DFT results

Ti4Pd20AgAu11In4 (001) surface [P2/m, No. 10] | r2SCAN meta-GGA | adsorption energy of O by r2SCAN: 2.57 eV | adsorption energy of OOH by r2SCAN: 4.42 eV | adsorption energy of O less that of OOH by r2SCAN: -1.85 eV